## Ca5Au2Bi (No. 140)
r2SCAN meta-GGA results
states at the Fermi level per eV per atom of its element (Ca 3d): 0.45
states at the Fermi level per eV per atom of its element (Au 5d): 0.031
states at the Fermi level per eV per atom of its element (Bi 6s): 0.007
states at the Fermi level per eV per atom of its element (Bi 6p): 0.14

## Hf2Ga (No. 194)
r2SCAN meta-GGA results
states at the Fermi level per eV per atom of its element (Hf 5d): 1.12
states at the Fermi level per eV per atom of its element (Ga 4s): 0.028
states at the Fermi level per eV per atom of its element (Ga 4p): 0.21

## Sr4MgGa2 (No. 166)
r2SCAN meta-GGA results
states at the Fermi level per eV per atom of its element (Sr 4d): 0.48
states at the Fermi level per eV per atom of its element (Ga 4s): 0.009
states at the Fermi level per eV per atom of its element (Ga 4p): 1.23

## ScRhIn2 (Cmcm)
r2SCAN meta-GGA results
states at the Fermi level per eV per atom of its element (Sc 3d): 0.66
states at the Fermi level per eV per atom of its element (Rh 4d): 0.35
states at the Fermi level per eV per atom of its element (In 5s): 0.046
states at the Fermi level per eV per atom of its element (In 5p): 0.35

## PtO(PO4) (No. 15)
r2SCAN meta-GGA results
states at the Fermi level per eV per atom of its element (Pt 5d): 0.48
states at the Fermi level per eV per atom of its element (P 3p): 0.005
states at the Fermi level per eV per atom of its element (O 2p): 0.20

## CrRhTaO6 (No. 102)
r2SCAN+U results
states at the Fermi level per eV per atom of its element (Cr 3d): 0.093
states at the Fermi level per eV per atom of its element (Rh 4d): 0.33
states at the Fermi level per eV per atom of its element (Ta 5d): 0.023
states at the Fermi level per eV per atom of its element (O 2p): 0.052

## Ag2BiSbTe4 (No. 10)
r2SCAN+rVV10 results
states at the Fermi level per eV per atom of its element (Te 5p): 0.14

## TiFe4Au (No. 216)
r2SCAN meta-GGA results
states at the Fermi level per eV per atom of its element (Ti 3d): 0.79
states at the Fermi level per eV per atom of its element (Fe 3d): 0.38
states at the Fermi level per eV per atom of its element (Au 5d): 0.086